compound  space group  functional  remark  result
Cs2PdAt2Cl4  I4/mmm  HSE06 hybrid DFT  -  calculated min. direct gap 1.55 eV; calculated SOC-corrected band gap 0.85 eV; calculated direct gap Eg,dir with spin-orbit coupling included 1.20 eV
tetragonal YSi2 (001)/cubic CdS (110) interface  -  r2SCAN+rVV10  this method failed a lab check: work of separation  separation work 0.74 J/m²